Simulation summary

With r2SCAN, we obtain for SnPt₂Pa in Fm3̄m a mass density of 15.21 g/cm³, a formation energy ΔEcp relative to the most competing phases of 113 meV/atom, a cohesive energy of 6.05 eV/atom and a total DOS at the Fermi energy of 1.02 per eV per atom.
Calculations on CrCoF₆ in R3̄ with PBE yield a mass density of 3.74 g/cm³, a formation energy ΔEcp relative to the most competing phases of -38 meV/atom, a cohesive energy of 4.25 eV/atom and a total DOS at the Fermi energy of 0.89 per eV per atom.
With r2SCAN, we obtain for SrTiCl6 in P1 a mass density of 2.63 g/cm³, a formation energy ΔEcp relative to the most competing phases of 42 meV/atom and a cohesive energy of 3.96 eV/atom.
Calculations on L12 Pt₃Y with BEEF-vdW yield a mass density of 15.64 g/cm³ and a total DOS at the Fermi energy of 0.79 per eV per atom.
Calculations on CeNi4Zn in P-6m2 with r2SCAN yield a mass density of 8.72 g/cm³, a cohesive energy of 4.31 eV/atom and a total DOS at the Fermi energy of 0.931 per eV per atom.
With r2SCAN, we obtain for Sc₂NH₂ in P3̄m1 a mass density of 3.58 g/cm³, a cohesive energy of 4.82 eV/atom and a total DOS at the Fermi energy of 0.30 per eV per atom.
With r2SCAN, we obtain for Rb₃Lu₂As₃O₁₂ in Ia3̄d a mass density of 5.65 g/cm³ and a cohesive energy of 4.92 eV/atom.
With r2SCAN+rVV10, we obtain for Bi₂GeTe₄ in R3̄m a mass density of 7.24 g/cm³, a formation energy ΔEcp relative to the most competing phases of 23 meV/atom and a cohesive energy of 2.93 eV/atom. Experiment gives Bi2GeTe4 (R-3m) a density of 7.54 g/cm³ (hexagonal).